When B2O13Si5 (P1, No. 1) is calculated with r2SCAN+rVV10, the net magnetic moment is 0.00 μB per formula unit.
We ran PBE+U on Ba3IrCr2O9 (P63/mmc) and found that its net magnetic moment is 0.00 μB per formula unit.
When LaP2V (Cmm2, No. 35) is calculated with r2SCAN+rVV10 (remark: the magnetic order is undecided), the net magnetic moment is 0.00 μB per formula unit.
We ran r2SCAN on O8Ra2Rh3 (P-1, No. 2) and found that its net magnetic moment is 0.00 μB per formula unit.
We ran r2SCAN on LiAgNb2O6 (R3) and found that its net magnetic moment is 0.00 μB per formula unit.
We ran r2SCAN on Au2MoO4 (P42/mcm, No. 132) and found that its net magnetic moment is 0.00 μB per formula unit.
When MgO8P2SrV (P-1, No. 2) is calculated with r2SCAN+U, the net magnetic moment is 0.00 μB per formula unit.
When Ba2In2Se6Sr (C2/m, No. 12) is calculated with r2SCAN+rVV10, the net magnetic moment is 0.00 μB per formula unit.